DFT results

Na2PtH6 (space group Fm-3m); r2SCAN; mean atoms-in-molecules (AIM) basin volume for Na 9.2 Å³; mean atoms-in-molecules (AIM) basin volume for Pt 21.1 Å³; mean atoms-in-molecules (AIM) basin volume for H 9.4 Å³
Cd1 Te1 (space group #181); r²SCAN+rVV10; mean atoms-in-molecules (AIM) basin volume for Cd 22.7 Å³; mean atoms-in-molecules (AIM) basin volume for Te 38.9 Å³
Ca2CoNbO6 (space group P21/m); r²SCAN+U; mean atoms-in-molecules (AIM) basin volume for Ca 11.4 Å³; mean atoms-in-molecules (AIM) basin volume for Co 7.8 Å³; mean atoms-in-molecules (AIM) basin volume for Nb 8.6 Å³; mean atoms-in-molecules (AIM) basin volume for O 12.8 Å³
Au1 Ca2 Y1 (space group #99); r2SCAN; mean atoms-in-molecules (AIM) basin volume for Ca 22.7 Å³; mean atoms-in-molecules (AIM) basin volume for Y 41.1 Å³; mean atoms-in-molecules (AIM) basin volume for Au 41.2 Å³
CrPS4 (space group C2/m); r²SCAN+rVV10; mean atoms-in-molecules (AIM) basin volume for Cr 9.1 Å³; mean atoms-in-molecules (AIM) basin volume for P 9.9 Å³; mean atoms-in-molecules (AIM) basin volume for S 22.6 Å³
Sc8Te (space group I4/mmm); r2SCAN; mean atoms-in-molecules (AIM) basin volume for Sc 20.8 Å³; mean atoms-in-molecules (AIM) basin volume for Te 39.1 Å³
O6 Pu1 Ru1 Sr1 (space group #163); r²SCAN+U; mean atoms-in-molecules (AIM) basin volume for Sr 17.8 Å³; mean atoms-in-molecules (AIM) basin volume for Pu 15.2 Å³; mean atoms-in-molecules (AIM) basin volume for Ru 10.0 Å³; mean atoms-in-molecules (AIM) basin volume for O 15.4 Å³
C7H7MgNO6 (space group #15); r²SCAN+rVV10; mean atoms-in-molecules (AIM) basin volume for N 13.9 Å³; mean atoms-in-molecules (AIM) basin volume for H 3.1 Å³; mean atoms-in-molecules (AIM) basin volume for Mg 4.9 Å³; mean atoms-in-molecules (AIM) basin volume for C 8.1 Å³; mean atoms-in-molecules (AIM) basin volume for O 16.6 Å³
Ta5Cr4Ru (space group P4/mmm); r2SCAN; mean atoms-in-molecules (AIM) basin volume for Ta 15.6 Å³; mean atoms-in-molecules (AIM) basin volume for Cr 13.3 Å³; mean atoms-in-molecules (AIM) basin volume for Ru 18.3 Å³
La2Cu3AuSn4 (space group P-4m2); r2SCAN; mean atoms-in-molecules (AIM) basin volume for La 23.7 Å³; mean atoms-in-molecules (AIM) basin volume for Cu 17.1 Å³; mean atoms-in-molecules (AIM) basin volume for Au 24.9 Å³; mean atoms-in-molecules (AIM) basin volume for Sn 24.6 Å³
Fe3 Ga1 Ge2 Zr3 (space group #189); r2SCAN; mean atoms-in-molecules (AIM) basin volume for Zr 14.5 Å³; mean atoms-in-molecules (AIM) basin volume for Fe 15.0 Å³; mean atoms-in-molecules (AIM) basin volume for Ga 16.8 Å³; mean atoms-in-molecules (AIM) basin volume for Ge 21.0 Å³
Al4 Mn1 Rh3 (space group #47); r2SCAN; mean atoms-in-molecules (AIM) basin volume for Mn 15.4 Å³; mean atoms-in-molecules (AIM) basin volume for Rh 22.4 Å³; mean atoms-in-molecules (AIM) basin volume for Al 6.0 Å³